[r2SCAN meta-GGA] Ca2Au9Sn (R-3m): ε_2^inter(0.5 eV) = 82, ε_2^inter(0.75 eV) = 77, ε_2^inter(1 eV) = 68, ε_2^inter(1.25 eV) = 32, ε_2^inter(1.5 eV) = 21, ε_2^inter(2 eV) = 12
[r2SCAN meta-GGA] Ni2TiGe (Fm-3m): ε_2^inter(3 eV) = 21, ε_2^inter(5 eV) = 8.1
[r2SCAN meta-GGA] Hf4GeC2Bi (P-6m2): ε_2^inter(0.5 eV) = 48, ε_2^inter(0.75 eV) = 33, ε_2^inter(1 eV) = 28, ε_2^inter(1.25 eV) = 25, ε_2^inter(1.5 eV) = 22, ε_2^inter(2 eV) = 15
[r2SCAN meta-GGA] Zr3RhAu2Zn3 (P-62m): ε_2^inter(0.5 eV) = 99, ε_2^inter(0.75 eV) = 45, ε_2^inter(1 eV) = 28, ε_2^inter(1.25 eV) = 17, ε_2^inter(1.5 eV) = 18, ε_2^inter(2 eV) = 22
[r2SCAN meta-GGA] CaY2Ag (P4mm): ε_2^inter(0.5 eV) = 49, ε_2^inter(0.75 eV) = 43, ε_2^inter(1 eV) = 29, ε_2^inter(1.25 eV) = 24, ε_2^inter(1.5 eV) = 18, ε_2^inter(2 eV) = 13
[r2SCAN meta-GGA] In4SnBi (Pmma): ε_2^inter(3 eV) = 7.5, ε_2^inter(5 eV) = 2.6
[r2SCAN meta-GGA] SrMg2AuZn (I4mm): ε_2^inter(3 eV) = 4.1, ε_2^inter(5 eV) = 3.2
[r2SCAN meta-GGA] Ir2CuZn (C2/m): ε_2^inter(0.5 eV) = 62, ε_2^inter(0.75 eV) = 44, ε_2^inter(1 eV) = 33, ε_2^inter(1.25 eV) = 30, ε_2^inter(1.5 eV) = 25, ε_2^inter(2 eV) = 30
[r2SCAN meta-GGA] La2Mg3In4 (Cmce): ε_2^inter(0.5 eV) = 70, ε_2^inter(0.75 eV) = 49, ε_2^inter(1 eV) = 45, ε_2^inter(1.25 eV) = 38, ε_2^inter(1.5 eV) = 31, ε_2^inter(2 eV) = 21
[r²SCAN+rVV10] SrCaPtAl (R3m): ε_2^inter(0.5 eV) = 94, ε_2^inter(0.75 eV) = 23, ε_2^inter(1 eV) = 10, ε_2^inter(1.25 eV) = 9.8, ε_2^inter(1.5 eV) = 8.9, ε_2^inter(2 eV) = 6.9
[r2SCAN meta-GGA] Zr4Al3 (P6/mmm): ε_2^inter(0.5 eV) = 42, ε_2^inter(0.75 eV) = 61, ε_2^inter(1 eV) = 45, ε_2^inter(1.25 eV) = 35, ε_2^inter(1.5 eV) = 32, ε_2^inter(2 eV) = 26
[r2SCAN meta-GGA] Pd8AuGe2 (Immm): ε_2^inter(3 eV) = 10, ε_2^inter(5 eV) = 5.4
[r2SCAN meta-GGA] Y6AuZn2 (Immm): ε_2^inter(3 eV) = 6.8, ε_2^inter(5 eV) = 5.0
[r2SCAN meta-GGA] YMgAgGa (F-43m): ε_2^inter(3 eV) = 16, ε_2^inter(5 eV) = 5.3
[r2SCAN meta-GGA] LaAu2Al (R-3m): ε_2^inter(0.5 eV) = 79, ε_2^inter(0.75 eV) = 51, ε_2^inter(1 eV) = 26, ε_2^inter(1.25 eV) = 16, ε_2^inter(1.5 eV) = 10, ε_2^inter(2 eV) = 7.5
[r2SCAN meta-GGA] PdPt8In2 (Immm): ε_2^inter(3 eV) = 12, ε_2^inter(5 eV) = 5.3
[r2SCAN meta-GGA] La2Pt4Zn3Ge (P-4m2): ε_2^inter(3 eV) = 11, ε_2^inter(5 eV) = 6.7
[r2SCAN meta-GGA] MgGa12Al6 (R-3): ε_2^inter(0.5 eV) = 334, ε_2^inter(0.75 eV) = 162, ε_2^inter(1 eV) = 96, ε_2^inter(1.25 eV) = 60, ε_2^inter(1.5 eV) = 38, ε_2^inter(2 eV) = 16
[r2SCAN meta-GGA] PdAu3Zn2 (C2/m): ε_2^inter(0.5 eV) = 86, ε_2^inter(0.75 eV) = 49, ε_2^inter(1 eV) = 23, ε_2^inter(1.25 eV) = 18, ε_2^inter(1.5 eV) = 14, ε_2^inter(2 eV) = 10
[r²SCAN+rVV10] Tl2Sn3Te4 (C2/m): ε_2^inter(0.5 eV) = 0.02, ε_2^inter(0.75 eV) = 1.6, ε_2^inter(1 eV) = 15, ε_2^inter(1.25 eV) = 23, ε_2^inter(1.5 eV) = 22, ε_2^inter(2 eV) = 38
[r2SCAN meta-GGA] LaPdPt2Ga2 (P-3m1): ε_2^inter(0.5 eV) = 74, ε_2^inter(0.75 eV) = 61, ε_2^inter(1 eV) = 40, ε_2^inter(1.25 eV) = 25, ε_2^inter(1.5 eV) = 17, ε_2^inter(2 eV) = 17
[r2SCAN meta-GGA] Ba4LaZr3O12 (Im-3m): ε_2^inter(0.5 eV) = 2.7, ε_2^inter(0.75 eV) = 0.60, ε_2^inter(1 eV) = 0.38, ε_2^inter(1.25 eV) = 0.20, ε_2^inter(1.5 eV) = 0.14, ε_2^inter(2 eV) = 0.07
[r²SCAN+rVV10] Ba2Sn2Bi (Cmmm): ε_2^inter(3 eV) = 13, ε_2^inter(5 eV) = 5.9
[r2SCAN meta-GGA] LaCuGa2Si (Imm2): ε_2^inter(3 eV) = 17, ε_2^inter(5 eV) = 9.5
[r2SCAN meta-GGA] Ti5PdZn2 (I4/mmm): ε_2^inter(0.5 eV) = 87, ε_2^inter(0.75 eV) = 56, ε_2^inter(1 eV) = 48, ε_2^inter(1.25 eV) = 37, ε_2^inter(1.5 eV) = 25, ε_2^inter(2 eV) = 16
[r2SCAN meta-GGA] Zr10Sn3Bi3 (P-62m): ε_2^inter(0.5 eV) = 57, ε_2^inter(0.75 eV) = 36, ε_2^inter(1 eV) = 25, ε_2^inter(1.25 eV) = 23, ε_2^inter(1.5 eV) = 26, ε_2^inter(2 eV) = 18
[r2SCAN meta-GGA] Ba2MgSn6 (P-3m1): ε_2^inter(0.5 eV) = 81, ε_2^inter(0.75 eV) = 42, ε_2^inter(1 eV) = 27, ε_2^inter(1.25 eV) = 23, ε_2^inter(1.5 eV) = 24, ε_2^inter(2 eV) = 21
[r2SCAN meta-GGA] BaCu5ZnP2 (P4/mmm): ε_2^inter(0.5 eV) = 6.6, ε_2^inter(0.75 eV) = 8.1, ε_2^inter(1 eV) = 17, ε_2^inter(1.25 eV) = 15, ε_2^inter(1.5 eV) = 9.5, ε_2^inter(2 eV) = 14
[r2SCAN meta-GGA] Au6AlSn (C2/m): ε_2^inter(3 eV) = 9.8, ε_2^inter(5 eV) = 4.6
[r2SCAN meta-GGA] CaCu2In9 (I4_1/amd): ε_2^inter(0.5 eV) = 161, ε_2^inter(0.75 eV) = 116, ε_2^inter(1 eV) = 91, ε_2^inter(1.25 eV) = 67, ε_2^inter(1.5 eV) = 47, ε_2^inter(2 eV) = 25
[r2SCAN meta-GGA] Sr4CuAu3 (Pmm2): ε_2^inter(0.5 eV) = 20, ε_2^inter(0.75 eV) = 34, ε_2^inter(1 eV) = 30, ε_2^inter(1.25 eV) = 16, ε_2^inter(1.5 eV) = 13, ε_2^inter(2 eV) = 8.5
[r2SCAN meta-GGA] YRh2Zn4 (P4_2/mnm): ε_2^inter(3 eV) = 12, ε_2^inter(5 eV) = 5.4